DFT results

[r²SCAN] Y4GeAsS2 (P2/m, monoclinic): yttrium 4d density of states at the Fermi energy per eV per yttrium atom = 0.33, germanium 4s density of states at the Fermi energy per eV per germanium atom = 0.001, germanium 4p density of states at the Fermi energy per eV per germanium atom = 0.11, arsenic 4s density of states at the Fermi energy per eV per arsenic atom = 0.002, arsenic 4p density of states at the Fermi energy per eV per arsenic atom = 0.063, sulfur 3p density of states at the Fermi energy per eV per sulfur atom = 0.046